DFT-r2SCAN predicts that TiTaC$_2$ (space group P4/mmm, No. 123) has a mean on site force constant (Ti) of 226 N/m, a mean on site force constant (Ta) of 285 N/m and a mean on site force constant (C) of 260 N/m.

DFT-r2SCAN gives Mo$_3$S$_4$ (space group P$\bar{1}$, No. 2) a mean on site force constant (Mo) of 268 N/m and a mean on site force constant (S) of 195 N/m.

r²SCAN+rVV10 gives C$_{12}$H$_{10}$Cl$_2$HgN$_2$O$_4$ (space group P$\bar{1}$, No. 2) a mean on site force constant (N) of 629 N/m, a mean on site force constant (H) of 225 N/m, a mean on site force constant (Hg) of 91 N/m, a mean on site force constant (C) of 819 N/m, a mean on site force constant (O) of 490 N/m and a mean on site force constant (Cl) of 51 N/m.

DFT-r2SCAN gives LaAuO$_3$ (space group Pbcm, No. 57) a mean on site force constant (La) of 164 N/m, a mean on site force constant (Au) of 473 N/m and a mean on site force constant (O) of 188 N/m.

r²SCAN+U predicts that BaNiO₂ (space group Cmcm, No. 63) has a mean on site force constant (Ba) of 90 N/m, a mean on site force constant (Ni) of 363 N/m and a mean on site force constant (O) of 178 N/m.

DFT-r2SCAN predicts that BaCu$_2$Si$_2$O$_7$ (space group Pnma, No. 62) has a mean on site force constant (Ba) of 78 N/m, a mean on site force constant (Cu) of 238 N/m, a mean on site force constant (Si) of 708 N/m and a mean on site force constant (O) of 299 N/m.

DFT-r2SCAN gives BiNiIO$_6$ (space group P$\bar{3}$1c, No. 163) a mean on site force constant (Bi) of 136 N/m, a mean on site force constant (Ni) of 225 N/m, a mean on site force constant (I) of 795 N/m and a mean on site force constant (O) of 201 N/m.

DFT-r2SCAN predicts that MgCu$_4$In (space group F$\bar{4}$3m, No. 216) has a mean on site force constant (Mg) of 64 N/m, a mean on site force constant (Cu) of 107 N/m and a mean on site force constant (In) of 81 N/m.

DFT-r2SCAN predicts that Y3AuO6 (space group P-1) has a mean on site force constant (Y) of 226 N/m, a mean on site force constant (Au) of 464 N/m and a mean on site force constant (O) of 187 N/m.

r²SCAN+rVV10 gives KTlBr$_4$ (space group Pnna, No. 52) a mean on site force constant (K) of 25 N/m, a mean on site force constant (Tl) of 147 N/m and a mean on site force constant (Br) of 56 N/m.

DFT-r2SCAN predicts that Sr$_4$Zn$_6$F$_{19}$ (space group I23, No. 197) has a mean on site force constant (Sr) of 86 N/m, a mean on site force constant (Zn) of 154 N/m and a mean on site force constant (F) of 76 N/m.

DFT-r2SCAN predicts that BiMoO$_4$F (space group C2/m, No. 12) has a mean on site force constant (Bi) of 182 N/m, a mean on site force constant (Mo) of 972 N/m, a mean on site force constant (O) of 240 N/m and a mean on site force constant (F) of 81 N/m.

r²SCAN+rVV10 predicts that BaAu$_2$SnSe$_3$S (space group P1, No. 1) has a mean on site force constant (Ba) of 42 N/m, a mean on site force constant (Au) of 106 N/m, a mean on site force constant (Sn) of 196 N/m, a mean on site force constant (Se) of 119 N/m and a mean on site force constant (S) of 122 N/m.

DFT-r2SCAN predicts that PbFCl-type TbOCl has a mean on site force constant (Tb) of 213 N/m, a mean on site force constant (O) of 200 N/m and a mean on site force constant (Cl) of 66 N/m.

DFT-r2SCAN gives ZrRhAs (space group F$\bar{4}$3m, No. 216) a mean on site force constant (Zr) of 206 N/m, a mean on site force constant (Rh) of 182 N/m and a mean on site force constant (As) of 147 N/m.

DFT-r2SCAN predicts that Al$_{11}$O$_{15}$N (space group P1, No. 1) has a mean on site force constant (Al) of 365 N/m, a mean on site force constant (O) of 294 N/m and a mean on site force constant (N) of 438 N/m.

DFT-r2SCAN predicts that SrAu2S4 (space group I41/a) has a mean on site force constant (Sr) of 74 N/m, a mean on site force constant (Au) of 235 N/m and a mean on site force constant (S) of 145 N/m.

r²SCAN+rVV10 predicts that As2OS2 (space group P1) has a mean on site force constant (As) of 225 N/m, a mean on site force constant (O) of 229 N/m and a mean on site force constant (S) of 120 N/m.

DFT-r2SCAN gives Sr$_2$InAlO$_5$ (space group Cmc2$_1$, No. 36) a mean on site force constant (Sr) of 131 N/m, a mean on site force constant (In) of 271 N/m, a mean on site force constant (Al) of 380 N/m and a mean on site force constant (O) of 178 N/m.